At the r²SCAN with HSE06 band edges level, a magnesium dopant on a lithium site in WLi4O5 [P-1] (Wyckoff position 1a at (0, 0, 0), chemical potentials most favourable to the defect) (remark: further charges may be stable) shows a formation energy ΔEf with the Fermi level at the center of the bandgap of -1.13 eV.